According to HSE06, a vacancy of Zn next to interstitial H in InGaZnO4 in P2/m (an ordered alloy) (remark: the host may rearrange around v_Zn–H_i(+1)) has a metastable donor level (0/1+) above E_v of 0.96 eV and a metastable donor level (0/1+) below E_c of 2.03 eV.
According to HSE06, a zirconium-on-hafnium substitution complexed with a magnesium-on-hafnium substitution in monoclinic hafnium oxide has a metastable acceptor level (1−/0) above E_v of 1.61 eV, a metastable acceptor level (1−/0) below E_c of 4.08 eV, a metastable double acceptor level (2−/1−) above E_v of 1.00 eV and a metastable double acceptor level (2−/1−) below E_c of 4.69 eV.